DFT results

At the DFT-r2SCAN level, SmIrIn2 in Cmcm shows a plasma energy of 4.1 eV, a root mean square Fermi speed of 0.51 ×10⁶ m/s, a states of both spins at Fermi level of 0.57 per eV per atom, an electron phonon coupling lambda of 0.49, a transport electron phonon coupling of 0.50 and a phonon energy below which half of the transport coupling lies of 9.4 meV. According to PBEsol with spin–orbit coupling, Ta3Ga2 in P4/mbm has a plasma energy of 3.6 eV, a root mean square Fermi speed of 0.50 ×10⁶ m/s, a states of both spins at Fermi level of 0.32 per eV per atom, an electron phonon coupling lambda of 0.20, a transport electron phonon coupling of 0.21 and a phonon energy below which half of the transport coupling lies of 14 meV. According to DFT-r2SCAN, HfSiSe (hafnium silicon selenide) in P4/nmm, #129 has a plasma energy (a) of 4.2 eV and a plasma energy (c) of 1.3 eV. According to PBEsol with spin–orbit coupling, SrHgSn in P63mc has a plasma energy of 1.6 eV, a root mean square Fermi speed of 0.46 ×10⁶ m/s, a coupling weighted logarithmic mean phonon energy of 7.9 meV, a coupling weighted root mean square phonon energy of 10 meV, a lambda times mean square phonon energy of 18 meV² and a phonon energy below which half of lambda lies of 8.0 meV.